According to r²SCAN, the palladium platinum silicide PdPt₃Si₄ (space group P1̄) has a conventional cell volume of 239.9 Å³, a number of atoms in the cell of 16 and a volume per atom of 14.99 Å³.

According to GGA-PBEsol, La6Pb2HO (space group Fm-3m) has a conventional cell volume of 1022 Å³ and a number of atoms in the cell of 40.

At the GGA-PBEsol level, the gold bismuth oxide AuBiO₂ (space group C2/m) shows a conventional cell volume (Z = 4) of 283.6 Å³ and a volume per atom of 17.72 Å³.

According to MS1, the cesium yttrium cadmium chloride CsYCdCl₆ (space group P312) has a conventional cell volume of 326.1 Å³, a number of atoms in the cell of 9 and a volume per atom of 36.23 Å³.